WMo [Amm2], (010) surface, 4.4 Å film / EAM (force field) / surface energy 2.36 J/m²
ordered CdS0.75Te0.25(010) surface [#8], film 8.5 angstroms in thickness / r2SCAN meta-GGA / surface energy 0.31 J/m²
Au2Li3Mg(11-1) surface [#12] / r2SCAN meta-GGA / surface energy 0.72 J/m²
Al2CY6(111) surface [#225], film 16.6 angstroms in thickness / r2SCAN meta-GGA / surface energy 1.07 J/m²